Computed values

r2SCAN, harmonic, at constant volume predicts that B20 RuGe has a constant-volume heat capacity at 298 K (r2SCAN, harmonic approximation) of 46.2 J/(mol K).

r2SCAN predicts that Cu2CdGeTe2S2 (C2) has a vibrational entropy at 50 K of 47.2 J/(mol K), a vibrational entropy at 100 K of 119.2 J/(mol K), a vibrational entropy at 200 K of 227.2 J/(mol K), a vibrational entropy at 298 K of 300.8 J/(mol K), a vibrational entropy at 600 K of 435.2 J/(mol K) and a vibrational entropy at 1000 K of 536.8 J/(mol K).

PBEsol+DMFT gives V4Au2CN (P-3m1) a Sommerfeld coefficient γ of 13.400 mJ/(mol K²).

r2SCAN+U gives magnesium nickel oxide (MgNiO2) (P4/mmm) a vibrational entropy at 50 K of 1.2 J/(mol K), a vibrational entropy at 100 K of 8.8 J/(mol K), a vibrational entropy at 200 K of 36.0 J/(mol K), a vibrational entropy at 298 K of 63.2 J/(mol K), a vibrational entropy at 600 K of 123.6 J/(mol K) and a vibrational entropy at 1000 K of 172.4 J/(mol K).